First-principles data

compound & space group & theory & r2SCAN gap with SOC [eV] \\
\hline
Cl4 K2 Na1 Rb1 & Cmcm, orthorhombic & r2SCAN + SOC & 5.44 \\